Calculated properties

PtHfS4 in #166 by G0W0 from r²SCAN (with r²SCAN's spin-orbit coupling added) => calculated least direct gap by G0W0 with spin-orbit coupling 2.43 eV, calculated excess of the least direct gap over the band gap by G0W0 with spin-orbit coupling 0.60 eV
HgCd4Te5 in #160 by G0W0 from r²SCAN (with r²SCAN's spin-orbit coupling added) => calculated least direct gap by G0W0 with spin-orbit coupling 0.86 eV, calculated excess of the least direct gap over the band gap by G0W0 with spin-orbit coupling 0.00 eV
MgCdO2 in #166 by G0W0 from r²SCAN (with r²SCAN's spin-orbit coupling added) => calculated least direct gap by G0W0 with spin-orbit coupling 3.95 eV, calculated excess of the least direct gap over the band gap by G0W0 with spin-orbit coupling 0.55 eV
NbS2I2 in #12 by G0W0 from r²SCAN (with r²SCAN's spin-orbit coupling added) => calculated least direct gap by G0W0 with spin-orbit coupling 2.53 eV, calculated excess of the least direct gap over the band gap by G0W0 with spin-orbit coupling 0.06 eV
BaPbSe2 in C2/c by G0W0 from r²SCAN (with r²SCAN's spin-orbit coupling added) => calculated least direct gap by G0W0 with spin-orbit coupling 2.15 eV, calculated excess of the least direct gap over the band gap by G0W0 with spin-orbit coupling 0.00 eV
RhNbO4 in I41md by G0W0 from r²SCAN (with r²SCAN's spin-orbit coupling added) => calculated least direct gap by G0W0 with spin-orbit coupling 1.95 eV, calculated excess of the least direct gap over the band gap by G0W0 with spin-orbit coupling 0.01 eV
AgTaWO6 in R3 by G0W0 from r²SCAN (with r²SCAN's spin-orbit coupling added) => calculated least direct gap by G0W0 with spin-orbit coupling 3.26 eV, calculated excess of the least direct gap over the band gap by G0W0 with spin-orbit coupling 0.13 eV
Ra3Ti2SnO9 in #164 by G0W0 from r²SCAN (with r²SCAN's spin-orbit coupling added) => calculated least direct gap by G0W0 with spin-orbit coupling 4.08 eV, calculated excess of the least direct gap over the band gap by G0W0 with spin-orbit coupling 0.07 eV
Zn2Sn2SbP3 in #5 by G0W0 from r²SCAN (with r²SCAN's spin-orbit coupling added) => calculated least direct gap by G0W0 with spin-orbit coupling 1.01 eV, calculated excess of the least direct gap over the band gap by G0W0 with spin-orbit coupling 0.00 eV